Computed values

At the r²SCAN level, Ir (space group No. 194) shows a product of resistivity and electron mean free path along the least favourable axis of 4.57 ×10⁻¹⁶ Ω m².

According to r²SCAN, Ca3Fe2Ge4 (space group C2/m) has a product of resistivity and electron mean free path along the least favourable axis of 92.2 ×10⁻¹⁶ Ω m².

At the r²SCAN level, Mg2AuGa3 (space group Pmm2) shows a product of resistivity and electron mean free path along the least favourable axis of 18.9 ×10⁻¹⁶ Ω m².

At the r²SCAN level, Ag2 In8 Sn3 (space group No. 12) shows a product of resistivity and electron mean free path along the least favourable axis of 21.8 ×10⁻¹⁶ Ω m².

According to r²SCAN, Ag8 Ca1 Zn4 (space group No. 139) has a product of resistivity and electron mean free path along the least favourable axis of 12.2 ×10⁻¹⁶ Ω m².

At the r²SCAN level, Au1 Mn1 Zn4 (space group No. 191) shows a product of resistivity and electron mean free path along the least favourable axis of 16.3 ×10⁻¹⁶ Ω m².

At the r²SCAN level, Ir2 La5 Sb1 (space group No. 140) shows a product of resistivity and electron mean free path along the least favourable axis of 45.7 ×10⁻¹⁶ Ω m² and a degree of transport spin polarisation of -15 %.

According to r²SCAN, Ag4 In1 Sr5 (space group No. 123) has a product of resistivity and electron mean free path along the least favourable axis of 28.9 ×10⁻¹⁶ Ω m².

According to r²SCAN, LaPdGeSi2 (space group I4mm) has a product of resistivity and electron mean free path along the least favourable axis of 51.2 ×10⁻¹⁶ Ω m².

According to r²SCAN, Hg3 Li2 Mg1 (space group No. 123) has a product of resistivity and electron mean free path along the least favourable axis of 11.0 ×10⁻¹⁶ Ω m².

According to r²SCAN, Au3 Zn6 Zr1 (space group No. 11) has a product of resistivity and electron mean free path along the least favourable axis of 32.7 ×10⁻¹⁶ Ω m².

According to r²SCAN, Cr5Ni5Rh2 (space group C2/m) has a product of resistivity and electron mean free path along the least favourable axis of 25.3 ×10⁻¹⁶ Ω m².

At the r²SCAN level, LaPd5Ag2 (space group I4/mmm) shows a product of resistivity and electron mean free path along the least favourable axis of 24.3 ×10⁻¹⁶ Ω m².

At the r²SCAN level, Cr1 Ru1 Ti2 (space group No. 123) shows a product of resistivity and electron mean free path along the least favourable axis of 9.84 ×10⁻¹⁶ Ω m² and a degree of transport spin polarisation of -30 %.

According to r²SCAN, HfCuGa2 (space group P4/mmm) has a product of resistivity and electron mean free path along the least favourable axis of 15.9 ×10⁻¹⁶ Ω m².

According to r²SCAN, Ti4Ge2CN (space group P-3m1) has a product of resistivity and electron mean free path along the least favourable axis of 22.6 ×10⁻¹⁶ Ω m².

According to r2SCAN+rVV10, CrTi2Se6 (space group C2/m) has a product of resistivity and electron mean free path along the least favourable axis of 103 ×10⁻¹⁶ Ω m² and a degree of transport spin polarisation of -9 %.

According to r²SCAN, Ir1 Ni5 Sc6 (space group No. 65) has a product of resistivity and electron mean free path along the least favourable axis of 9.69 ×10⁻¹⁶ Ω m².

At the r²SCAN level, Ag5 Al2 La1 (space group No. 71) shows a product of resistivity and electron mean free path along the least favourable axis of 16.6 ×10⁻¹⁶ Ω m².

According to r²SCAN, Sr2Au3Al4Ge (space group P-4m2) has a product of resistivity and electron mean free path along the least favourable axis of 36.5 ×10⁻¹⁶ Ω m².

At the r²SCAN level, Fe2 Mn1 Pt1 (space group No. 139) shows a product of resistivity and electron mean free path along the least favourable axis of 13.7 ×10⁻¹⁶ Ω m² and a degree of transport spin polarisation of 6 %.

At the r²SCAN level, As1 Au2 Bi1 (space group No. 166) shows a product of resistivity and electron mean free path along the least favourable axis of 13.5 ×10⁻¹⁶ Ω m².

At the r²SCAN level, PdPtZn3Sn2 (space group P63/mmc) shows a product of resistivity and electron mean free path along the least favourable axis of 21.8 ×10⁻¹⁶ Ω m².

At the r²SCAN level, Ba5Pd6 (space group Cmmm) shows a product of resistivity and electron mean free path along the least favourable axis of 131 ×10⁻¹⁶ Ω m².

According to r²SCAN, Fe1 Se1 Te1 (space group No. 31) has a product of resistivity and electron mean free path along the least favourable axis of 64.4 ×10⁻¹⁶ Ω m².

According to r²SCAN, Sr2Pt4InAl3 (space group P-4m2) has a product of resistivity and electron mean free path along the least favourable axis of 29.7 ×10⁻¹⁶ Ω m².

At the r²SCAN level, Sc7Pd2TeSe (space group Imm2) shows a product of resistivity and electron mean free path along the least favourable axis of 125 ×10⁻¹⁶ Ω m².

At the r2SCAN+rVV10 level, Ac3 Bi2 Te1 (space group No. 71) shows a product of resistivity and electron mean free path along the least favourable axis of 39.1 ×10⁻¹⁶ Ω m².

According to r²SCAN, Ag1 Pd7 Se2 (space group No. 139) has a product of resistivity and electron mean free path along the least favourable axis of 16.5 ×10⁻¹⁶ Ω m².

At the r²SCAN level, Nb5 Ta7 (space group No. 65) shows a product of resistivity and electron mean free path along the least favourable axis of 7.14 ×10⁻¹⁶ Ω m².

According to r²SCAN, Al3 Ca4 Cu2 (space group No. 12) has a product of resistivity and electron mean free path along the least favourable axis of 29.4 ×10⁻¹⁶ Ω m².

At the r²SCAN level, Hf4MnZn3 (space group P4/mmm) shows a product of resistivity and electron mean free path along the least favourable axis of 117 ×10⁻¹⁶ Ω m².